Calculated properties

Crystal, Space group, Functional, Net magnetic moment [μB/formula unit]
cesium molybdenum iodide (Cs3Mo2I9), R3m, r2SCAN+rVV10, 0.00
potassium mercury tin telluride (K2HgSnTe4), I-42m, r2SCAN+rVV10, 0.00